Calculated properties

Fr3Ca2I2Br5 (I4/mmm) by r2SCAN+rVV10 shifted to the HSE06 gap => refractive index in the long-wavelength limit 1.78, high-frequency dielectric constant 3.17, RI at 589 nm 1.82, Δn (long-wavelength limit) 0.012, birefringence Δn at 589 nm 0.014, Abbe number V_d 31
K₂HfSnTe₄ (potassium hafnium tin telluride) (P2/m) by r2SCAN+rVV10 shifted to the HSE06 gap => refractive index in the long-wavelength limit 3.28, high-frequency dielectric constant 10.8, Δn (long-wavelength limit) 1.025, birefringence Δn at 589 nm 0.560, direct absorption onset at α = 1 μm⁻¹ 1.27 eV, calculated onset energy in excess of the band gap E_g 0.90 eV
Li3Y2USe6 (C2/m) by r2SCAN shifted to the HSE06 gap => refractive index in the long-wavelength limit 2.63, high-frequency dielectric constant 6.90, RI at 589 nm 2.25, Δn (long-wavelength limit) 0.305, birefringence Δn at 589 nm 0.213, direct absorption onset at α = 1 μm⁻¹ 1.06 eV
Zn₃MnSe₄ (zinc manganese selenide) (I4̄2m) by r2SCAN shifted to the HSE06 gap => refractive index in the long-wavelength limit 2.44, high-frequency dielectric constant 5.93, RI at 589 nm 2.60, Δn (long-wavelength limit) 0.001, birefringence Δn at 589 nm 0.008, direct absorption onset at α = 1 μm⁻¹ 2.59 eV
BaZnSnF6 (P3) by r2SCAN shifted to the HSE06 gap => refractive index in the long-wavelength limit 1.68, high-frequency dielectric constant 2.82, RI at 589 nm 1.71, Δn (long-wavelength limit) 0.049, birefringence Δn at 589 nm 0.056, Abbe number V_d 38
H₃O₅LiS (Pna2₁) by r2SCAN shifted to the HSE06 gap => refractive index in the long-wavelength limit 1.51, high-frequency dielectric constant 2.28, RI at 589 nm 1.52, Δn (long-wavelength limit) 0.040, birefringence Δn at 589 nm 0.041, Abbe number V_d 88
Zn2V3O8 (C2/m) by r2SCAN+U shifted to the HSE06 gap => refractive index in the long-wavelength limit 2.30, high-frequency dielectric constant 5.28, RI at 589 nm 2.43, Δn (long-wavelength limit) 0.348, birefringence Δn at 589 nm 0.443, direct absorption onset at α = 1 μm⁻¹ 2.65 eV
La₂GeO₄Se (Pbcm) by r2SCAN shifted to the HSE06 gap => refractive index in the long-wavelength limit 2.20, high-frequency dielectric constant 4.83, RI at 589 nm 2.29, Δn (long-wavelength limit) 0.060, birefringence Δn at 589 nm 0.056, Abbe number V_d 17
C12H21BrO3 (P-1) by r2SCAN+rVV10 shifted to the HSE06 gap => refractive index in the long-wavelength limit 1.62, high-frequency dielectric constant 2.63, RI at 589 nm 1.64, Δn (long-wavelength limit) 0.084, birefringence Δn at 589 nm 0.090, Abbe number V_d 59
ScNb₆Cl₁₈ (scandium niobium chloride) (R3̄) by r2SCAN+rVV10 shifted to the HSE06 gap => refractive index in the long-wavelength limit 2.50, high-frequency dielectric constant 6.23, RI at 589 nm 2.64, Δn (long-wavelength limit) 0.001
RaFe₂S₄ (radium iron sulfide) (I4/m) by r2SCAN shifted to the HSE06 gap => refractive index in the long-wavelength limit 2.56, high-frequency dielectric constant 6.56, RI at 589 nm 2.88, Δn (long-wavelength limit) 0.293, birefringence Δn at 589 nm 0.404, direct absorption onset at α = 1 μm⁻¹ 2.70 eV
BaYP₂O₈ (C2/m) by r2SCAN shifted to the HSE06 gap => refractive index in the long-wavelength limit 1.84, high-frequency dielectric constant 3.38, RI at 589 nm 2.68, Δn (long-wavelength limit) 0.575, birefringence Δn at 589 nm 2.298, direct absorption onset at α = 1 μm⁻¹ 2.11 eV
Sr₃Y₂UN₆ (strontium yttrium uranium nitride) (C2/m) by r2SCAN shifted to the HSE06 gap => refractive index in the long-wavelength limit 2.56, high-frequency dielectric constant 6.55, RI at 589 nm 2.84, Δn (long-wavelength limit) 0.089, birefringence Δn at 589 nm 0.143, direct absorption onset at α = 1 μm⁻¹ 2.44 eV
AgC₃N₂H₆S (P1̄) by r2SCAN+rVV10 shifted to the HSE06 gap => refractive index in the long-wavelength limit 1.84, high-frequency dielectric constant 3.39, RI at 589 nm 1.88, Δn (long-wavelength limit) 0.339, birefringence Δn at 589 nm 0.380, Abbe number V_d 28
RbCeMnS₃ (rubidium cerium manganese sulfide) (Cmcm) by r2SCAN+rVV10 shifted to the HSE06 gap => refractive index in the long-wavelength limit 2.02, high-frequency dielectric constant 4.08, RI at 589 nm 2.08, Δn (long-wavelength limit) 0.155, birefringence Δn at 589 nm 0.184, Abbe number V_d 22
BiGaO3 (Pnma) by r2SCAN shifted to the HSE06 gap => refractive index in the long-wavelength limit 2.41, high-frequency dielectric constant 5.80, RI at 589 nm 2.50, Δn (long-wavelength limit) 0.039, birefringence Δn at 589 nm 0.044, Abbe number V_d 20